* Zr3Co5B2 (P4/mbm): DFT (r2SCAN) (remark: the magnetic order is undecided) net magnetic moment 3.07 μB/formula unit
* WCo5PtAl (Amm2): rSCAN (remark: another spin order may be lower) magnetic moment 4.64 μB/formula unit
* NpB2C (R-3m): DFT-LDA (remark: other calculations of this phase find no net moment) total spin moment 2.94 μB per formula unit
* TaMnPd2 (I4/mmm): DFT-LDA (remark: not the ground state) net magnetic moment 2.38 μB/formula unit